Task: estimate the r2SCAN+rVV10 result for orthorhombic C4H16Cl6N2Ti in Pnnm.
Answer: electron m* (∥ c) 3.5 mₑ

Q: What does r2SCAN+rVV10 give for triclinic C6H10NNaO9S in P-1?
A: The electron effective mass along [1−10] is 13 mₑ and the electron mass 22° off the [110] direction is 30 mₑ.

Task: estimate the r2SCAN+rVV10 result for monoclinic ordered Cs0.6Rb0.4Br in C2/m.
Answer: electron effective mass m_e* along the b direction 0.38 mₑ and m_e* perpendicular to that axis 0.39 mₑ

Q: What does r2SCAN give for orthorhombic CrLiKO4 in Pna21?
A: The electron m* (∥ c) is 7.5 mₑ and the effective electron mass in the a direction is 14 mₑ.